Calculated properties

YAg3 [P4/mmm], no spin / r²SCAN / atomic volume: 20.5 Å³/atom
Rh2Al9 [P2_1/c], calculated at 300 K / r²SCAN / size of cubic forces relative to harmonic forces in per cent for classical thermal motion: 17 / percentage of the inverse lifetime of heat-carrying phonons due to four-phonon collisions: 13 / percentage of κ_lat carried by phonon coherences: 16
Rb3H6TeO6Cl3 [R-3c], (02-21) slab, top layer Rb (out of RbHO2), then H, O, HCl, RbCl, Cl (out of HCl) and RbHO2 and, on the other side, top layer H, then O, H (out of HCl), HO2 (out of RbHO2) and Te / r²SCAN / surface energy averaged over both terminations: 0.20 J/m² / filled surface-state level above Ev: 0.73 eV / mean direction-averaged surface stress (tensile positive): 0.2 N/m
Zn2ScTe4 [R-3m] / r²SCAN+rVV10 / total magnetic moment per atom: 0.00 μ_B/atom